[r2SCAN+rVV10] Cs2CuSbCl6 (Fm-3m): number of 5p electrons per cesium atom in filled states = 6.0, centre of gravity of the occupied Cs 5p states with respect to the top of the valence band = -8.45 eV, number of 3d electrons per copper atom in filled states = 9.8, centre of gravity of the occupied Cu 3d states with respect to the top of the valence band = -1.32 eV, number of 5s electrons per antimony atom in filled states = 1.9, centre of gravity of the occupied Sb 5s states with respect to the top of the valence band = -8.72 eV
[DFT-r2SCAN] ZrCoZn4 (No. 51): number of 4d electrons per zirconium atom in filled states = 3.6, centroid of the occupied Zr 4d PDOS (E_F = 0) = -2.02 eV, number of 3d electrons per cobalt atom in filled states = 8.1, centroid of the occupied Co 3d PDOS (E_F = 0) = -1.84 eV, number of 3d electrons per zinc atom in filled states = 10, centroid of the occupied Zn 3d PDOS (E_F = 0) = -7.46 eV
[DFT-r2SCAN] CeNiSi2 (No. 63): number of 5d electrons per cerium atom in filled states = 2.6, centroid of the occupied Ce 5d PDOS (E_F = 0) = -2.86 eV, number of 4f electrons per cerium atom in filled states = 1.1, centroid of the occupied Ce 4f PDOS (E_F = 0) = -0.55 eV, number of 3d electrons per nickel atom in filled states = 8.8, centroid of the occupied Ni 3d PDOS (E_F = 0) = -2.62 eV
[DFT-r2SCAN] Sc4NbZn5 (No. 123): number of 3d electrons per scandium atom in filled states = 2.2, centroid of the occupied Sc 3d PDOS (E_F = 0) = -1.62 eV, number of 4d electrons per niobium atom in filled states = 4.8, centroid of the occupied Nb 4d PDOS (E_F = 0) = -1.90 eV, number of 3d electrons per zinc atom in filled states = 9.9, centroid of the occupied Zn 3d PDOS (E_F = 0) = -7.30 eV